DFT results

Calculations on K6Au2HgO (C2/m) with r2SCAN yield an E_f of -0.52 eV per atom.
With r2SCAN, we obtain for a neutral O vacancy in Ba3Ta6Si4O26 (P-62m) (2d position, fractional coordinates 1/3, 2/3, 0.5, oxygen-rich environment) a defect formation enthalpy ΔH_f of 5.59 eV.
Calculations on interstitial H in ordered Ge0.25Si0.75 (P-4m2) with r2SCAN with HSE06 band edges yield a zero-phonon line energy E_ZPL for capture of an electron by the defect with charge 0 of 0.67 eV and a reorganisation energy λ for electron capture by a centre of charge 0 of 1.15 eV.
Calculations on KPb2 (P6_3/mmc) with r2SCAN yield a Fermi-level density of states g(E_F) in the presence of SOC of 0.45 per eV per atom.
With PBEsol, we obtain for ZrHfAg (P4/nmm) a minimum optical phonon frequency ω_min at the Γ point (imaginary modes negative) of 58.58 cm-1, a phonon resistivity ρ_ph perpendicular to c at room temperature of 36.78 uOhm cm, a c-axis electron-phonon resistivity at room temperature of 54.09 uOhm cm, a λ of 0.698 and an average distance an electron travels between collisions at room temperature of 4.051 nm.
With HSE06, we obtain for C20H15NO3 (P-1) a computed lowest direct bandgap of 2.80 eV and a computed band gap including spin-orbit coupling of 2.74 eV.
Calculations on the Mössbauer signal from 189Os nuclei in Cs2OsO2Cl4 (I4/mmm) with r2SCAN+rVV10 yield a δ(Os) relative to the ¹⁸⁹Ir source of -0.51 mm/s.
Calculations on UOS (P213) with r2SCAN yield an abs(m_spin) on U (SOC) of 1.53 Bohr magnetons and a spin contribution to the total magnetic moment with SOC of 1.89 μB per formula unit.